DFT results

Formula  Space group  Case  Theory  Remark  Result
rhombohedral CsPbSeF  R-3m  -  r2SCAN+rVV10  -  volume 31.3 Å³/atom
monoclinic (O2)SnF5  C2  -  HSE06  -  calculated least direct gap 2.87 eV; calculated band gap with spin-orbit coupling 2.86 eV
orthorhombic ordered Ba0.1875Sr0.8125  Amm2  -  r2SCAN  metallic, and in good metals electrons carry most of the heat  bulk over shear modulus 1.79; longitudinal sound speed 2.59 km/s; transverse sound speed 1.47 km/s; mean sound speed 1.63 km/s; Debye temperature 126 K; minimum lattice thermal conductivity 0.21 W/(m K)
WRuCo2  P4/mmm  -  PBEsol  -  calculated band gap 0.00 eV
tetragonal La5Ir2Au  I4/mcm  -  r2SCAN  -  magnetic moment 0.10 μB/atom
BaCaRuBO6  F-43m  -  r2SCAN  not the ground state  volume 10.6 Å³/atom
tetragonal GaBP2  P-4m2  Se_P center, 1 in 16  LDA  -  calculated widest gap near the Fermi level 0.308 eV; calculated gap between filled and empty levels 0.000 eV
rhombohedral RbCd4As3  R-3m  valence-band holes  r2SCAN+SOC  The undoped crystal's own electrons and holes change the coefficient by 10 μV/K or more up to 10¹⁹ per cm³ at 300 K, up to 10²⁰ at 600 K and up to 10²⁰ at 900 K, and the second set's often at heavier doping and lower temperature too. Those values, of which some even have their sign reversed, hang on the gap, and on giving electrons and holes the same relaxation time. r2SCAN usually makes a gap too narrow  Seebeck coefficient at 900 K (doping 1e+18 per cm³) -68 μV/K; Seebeck coefficient at 900 K (doping 1e+19 per cm³) -57 μV/K; Seebeck coefficient at 900 K (doping 1e+20 per cm³) 70 μV/K
triclinic Sn(PF6)F  P1  free carriers (electrons)  HSE06+SOC  -  Seebeck coefficient at 600 K (doping 1e+18 per cm³) -661 μV/K; Seebeck coefficient at 600 K (doping 1e+19 per cm³) -463 μV/K; Seebeck coefficient at 600 K (doping 1e+20 per cm³) -270 μV/K; Seebeck coefficient at 600 K (doping 1e+21 per cm³) -108 μV/K
orthorhombic BaAg2SnS4  I222  -  r2SCAN  -  electron Frohlich coupling 1.25; electron polaron binding 28 meV; electron polaron mass 0.39 m_e; hole Frohlich coupling 1.52; hole polaron binding 34 meV; hole polaron mass 0.63 m_e
monoclinic MgInVCl6  C2  -  r2SCAN+U+rVV10 shifted to the HSE06 gap  -  calculated onset above band gap 0.21 eV; onset of direct absorption at 10 per μm 1.99 eV; direct absorption at 589 nm 16 per μm; efficiency of an ideal solar cell 0.5 μm thick by direct absorption 20.6 %
non-crystalline Al30.8Hf7.7O61.5  -  -  r2SCAN  a learned potential made the glass  static dielectric constant 10.559
AgAlGeS4  I-4  -  r2SCAN  -  hole Frohlich coupling 1.52; hole polaron binding 57 meV; hole polaron mass 1.8 m_e; mean longitudinal polar phonon 37 meV
monoclinic Y3Pt4Si6  P2_1/m  -  r2SCAN  -  plasma frequency 3.93 eV; rms Fermi velocity 5.60 ×10⁵ m/s; resistivity times mean free path 18.7 ×10⁻¹⁶ Ω m²; lowest plasma frequency 2.78 eV; highest plasma frequency 5.19 eV; resistivity times mean free path along best axis 11.3 ×10⁻¹⁶ Ω m²
orthorhombic Pu2ClF6  Immm  -  r2SCAN+U  -  width of hyperbolic range 0.52 eV; mean interband ε2 from 800 to 2500 nm 0.04
monoclinic Hf2ZrTi2S10  C2/m  two-dimensional crystal, 1 layer  r2SCAN+D3(BJ)  -  surface electron affinity 5.63 eV